Simulation summary

Formula, Space group, System, Functional, Remark, Result
CaMgSe2, R-3m, at 600 K, r²SCAN, -, lattice thermal conductivity within one 100 nm grain (a) 2.2 W/(m K); lattice thermal conductivity within one 100 nm grain (b) 2.2 W/(m K); lattice thermal conductivity within one 100 nm grain (c) 2.4 W/(m K)
C2NaO2, P2_1/c, at 300 K, r²SCAN, -, lattice thermal conductivity within one 100 nm grain (c) 1.1 W/(m K)
GdVO4, I41/a, at 600 K, r²SCAN, -, lattice thermal conductivity within one 100 nm grain (a) 2.9 W/(m K); lattice thermal conductivity within one 100 nm grain (b) 2.9 W/(m K); lattice thermal conductivity within one 100 nm grain (c) 2.4 W/(m K)
Sb3O4F, P21/c, at 300 K, r²SCAN, -, lattice thermal conductivity within one 100 nm grain (a) 1.2 W/(m K); lattice thermal conductivity within one 100 nm grain (b) 1.1 W/(m K); lattice thermal conductivity within one 100 nm grain (c) 1.1 W/(m K)
In4MgMnSe8, R3m, at 600 K, r2SCAN+rVV10, -, lattice thermal conductivity within one 100 nm grain (a) 1.0 W/(m K); lattice thermal conductivity within one 100 nm grain (b) 1.0 W/(m K); lattice thermal conductivity within one 100 nm grain (c) 0.99 W/(m K)
InSbSe, Pm, at 300 K, r2SCAN+rVV10, -, lattice thermal conductivity within one 100 nm grain (a) 1.2 W/(m K); lattice thermal conductivity within one 100 nm grain (b) 4.6 W/(m K); lattice thermal conductivity within one 100 nm grain (c) 0.62 W/(m K)
BaSrNI, R-3m, at 300 K, r2SCAN+rVV10, -, lattice thermal conductivity within one 100 nm grain (a) 2.0 W/(m K); lattice thermal conductivity within one 100 nm grain (b) 2.0 W/(m K); lattice thermal conductivity within one 100 nm grain (c) 1.3 W/(m K)
F6NiSc, R-3, at 300 K, r2SCAN+U, -, lattice thermal conductivity within one 100 nm grain (a) 4.3 W/(m K); lattice thermal conductivity within one 100 nm grain (b) 4.3 W/(m K); lattice thermal conductivity within one 100 nm grain (c) 5.6 W/(m K)
STa6, P-1, at 600 K, r²SCAN, "metallic, and in good metals electrons carry most of the heat; the lattice part leaves out scattering by electrons, so may be too high", lattice thermal conductivity within one 100 nm grain (a) 2.8 W/(m K); lattice thermal conductivity within one 100 nm grain (b) 2.4 W/(m K); lattice thermal conductivity within one 100 nm grain (c) 2.2 W/(m K)
NiO4TiZn, Imma, at 300 K, r2SCAN+U, -, lattice thermal conductivity within one 100 nm grain (a) 5.6 W/(m K); lattice thermal conductivity within one 100 nm grain (b) 9.0 W/(m K); lattice thermal conductivity within one 100 nm grain (c) 4.9 W/(m K)
GdSF (gadolinium fluorosulfide), P4/nmm, at 600 K, r²SCAN, -, lattice thermal conductivity within one 100 nm grain (a) 2.2 W/(m K); lattice thermal conductivity within one 100 nm grain (b) 2.2 W/(m K); lattice thermal conductivity within one 100 nm grain (c) 1.8 W/(m K)
huntite-type gadolinium chromium borate, -, at 300 K, r2SCAN+U, -, lattice thermal conductivity within one 100 nm grain (a) 5.5 W/(m K); lattice thermal conductivity within one 100 nm grain (b) 5.5 W/(m K); lattice thermal conductivity within one 100 nm grain (c) 6.1 W/(m K)
BaO9Si4, P321, at 300 K, r²SCAN, -, lattice thermal conductivity within one 100 nm grain (a) 2.5 W/(m K); lattice thermal conductivity within one 100 nm grain (b) 2.5 W/(m K); lattice thermal conductivity within one 100 nm grain (c) 8.9 W/(m K)
FGdMoO4, P2_1/c, at 600 K, r²SCAN, -, lattice thermal conductivity within one 100 nm grain (a) 1.1 W/(m K); lattice thermal conductivity within one 100 nm grain (b) 1.1 W/(m K); lattice thermal conductivity within one 100 nm grain (c) 1.3 W/(m K)
CuO7Rb4Si2, P-1, at 300 K, r²SCAN, -, lattice thermal conductivity within one 100 nm grain (b) 0.76 W/(m K)
CoCrS2, P-4m2, at 600 K, r2SCAN+rVV10, "metallic, and in good metals electrons carry most of the heat; the lattice part leaves out scattering by electrons, so may be too high", lattice thermal conductivity within one 100 nm grain (a) 8.9 W/(m K); lattice thermal conductivity within one 100 nm grain (b) 8.9 W/(m K); lattice thermal conductivity within one 100 nm grain (c) 0.84 W/(m K)